Computed values

Crystal, Space group, System, Method, 50% quantile of the κL-weighted phonon frequency distribution [cm-1], 90% quantile of the κL-weighted phonon frequency distribution [cm-1]
MgCdSn2As4, I-4, at 600 K, r²SCAN+rVV10, 30, 77